Computed values

With DFT (PBE), we obtain for Na2CoRuO4 in C2/m a cell volume V (Z = 2) of 173.3 Å³.
With PET-OMAD-S (machine-learned potential), we obtain for In₄BAsSb₄ in R3̄m, rhombohedral a unit cell volume (hexagonal axes) of 717.5 Å³, a number of atoms in the cell of 30 and a volume per atom of 23.92 Å³.
With DFT (r2SCAN), we obtain for Pd₂AuIn₂ intermetallic in Cmc2₁, orthorhombic a unit-cell volume of 362.0 Å³ and a number of atoms in the cell of 20.
Calculations on rutile-type ruthenium oxide with DFT (PBEsol) yield a cell volume V of 61.72 Å³ and a number of atoms in the cell of 6.
With DFT (r2SCAN), we obtain for germanium(IV) nitride (Ge₃N₄) in P6̄, hexagonal a volume of the conventional unit cell of 184.0 Å³ and a number of atoms in the cell of 14.
Calculations on zircon-type bismuth orthovanadate with DFT (r2SCAN) yield a unit cell volume of 344.8 Å³ and a number of atoms in the cell of 24.
With r2SCAN+rVV10, we obtain for Cs2LiScAt6 in Fm-3m a unit cell volume (40 atoms) of 1719 Å³ and a volume per atom of 42.98 Å³.
With PET-OMat-S (machine-learned potential), we obtain for Hf3Zr3AgSb2 in P-62m a unit cell volume (9 atoms) of 198.5 Å³ and a volume per atom of 22.05 Å³.
Calculations on Nd₃CNCl₂ in R3m, rhombohedral with r2SCAN+rVV10 yield a volume of the unit cell (hexagonal axes, 21 atoms) of 462.2 Å³.
With DFT (LDA), we obtain for Rb2GeH5F in I4mm a unit-cell volume (Z = 2) of 253.4 Å³.
With HSE12+SOC, we obtain for MoTaY₂CSi₂ in Cm, monoclinic a unit-cell volume of 250.8 Å³ and a number of formula units Z of 2.
With DFT (r2SCAN), we obtain for Nb6PdPt in Pm-3 a conventional cell volume of 138.2 Å³ and a number of formula units Z of 1.